Calculated properties

| Formula | Space group | Functional | Remark | Result | measured |
|---|---|---|---|---|---|
| ScNbGe | I4/mmm | r²SCAN | - | antiferromagnetic-to-paramagnetic transition temperature 134 K; T_MFA 173 K; ΘCW 142 K; magnon bandwidth 295 meV | - |
| Cu2RuO5 | P4mm | r²SCAN | - | antiferromagnetic-to-paramagnetic transition temperature 200 K; T_MFA 410 K; ΘCW -318 K | - |
| tetragonal BaFe2Si2 | I4/mmm | r²SCAN | With all its spins parallel, the crystal lies 70 meV per spin above this order in r2SCAN, which is far less than in the model. So its spins don't follow the model, and none of these values can be relied on | antiferromagnetic-to-paramagnetic transition temperature 280 K; T_MFA 976 K; ΘCW -2240 K | - |
| PbMnIrO6 | P-31c | r²SCAN | - | antiferromagnetic-to-paramagnetic transition temperature 293 K; T_MFA 488 K; ΘCW -530 K; magnon bandwidth 97 meV; maximum magnon velocity v_max 32 km/s | - |
| orthorhombic RbMnScSe3 | Cmcm | r²SCAN | - | antiferromagnetic-to-paramagnetic transition temperature 154 K; T_MFA 319 K; ΘCW -407 K; magnon bandwidth 40 meV; maximum magnon velocity v_max 24 km/s | - |
| monoclinic MgCoSi2O6 | C2/c | r²SCAN+U | - | antiferromagnetic-to-paramagnetic transition temperature 12 K; T_MFA 21 K; ΘCW 12 K; magnon bandwidth 6.6 meV; maximum magnon velocity v_max 0.70 km/s; minimum spin-wave velocity 0.55 km/s | - |
| triclinic Mn(PF6)2 | P-1 | r²SCAN+U+rVV10 | - | antiferromagnetic-to-paramagnetic transition temperature 1.0 K; T_MFA 2.4 K; ΘCW -2.7 K; magnon bandwidth 0.26 meV; maximum magnon velocity v_max 0.18 km/s; minimum spin-wave velocity 0.01 km/s | - |
| hexagonal RbMnCl3 | P6_3/mmc | r²SCAN+U+rVV10 | - | antiferromagnetic-to-paramagnetic transition temperature 86 K; T_MFA 138 K; ΘCW -159 K; magnon bandwidth 17 meV; maximum magnon velocity v_max 5.7 km/s | Néel temperature = 95 K (hexagonal, hexagonal BaTiO3 type, single crystal, magnetic susceptibility), Curie-Weiss temperature = -204 K (hexagonal) |
| monoclinic Ag2CoF6 | P2_1/c | r²SCAN+U | - | antiferromagnetic-to-paramagnetic transition temperature 17 K; T_MFA 222 K; ΘCW 11 K; magnon bandwidth 471 meV; maximum magnon velocity v_max 1.8 km/s | - |
| triclinic BiNiNbO5 | P-1 | r²SCAN+U | Some of its fitted couplings may be false, so none of these values can be relied on | antiferromagnetic-to-paramagnetic transition temperature 4.8 K; T_MFA 10 K; ΘCW 0.46 K; magnon bandwidth 3.9 meV; maximum magnon velocity v_max 0.80 km/s; minimum spin-wave velocity 0.35 km/s | - |
| triclinic NaGdCl4 | P-1 | r²SCAN+rVV10 | - | antiferromagnetic-to-paramagnetic transition temperature 0.66 K; T_MFA 2.4 K; ΘCW -0.58 K; magnon bandwidth 0.23 meV; maximum magnon velocity v_max 0.067 km/s | - |
| K2OsCOBr5 | Pnma | r²SCAN+rVV10 | - | antiferromagnetic-to-paramagnetic transition temperature 8.0 K; T_MFA 14 K; ΘCW -7.0 K; magnon bandwidth 7.5 meV; maximum magnon velocity v_max 4.9 km/s; minimum spin-wave velocity 1.7 km/s | - |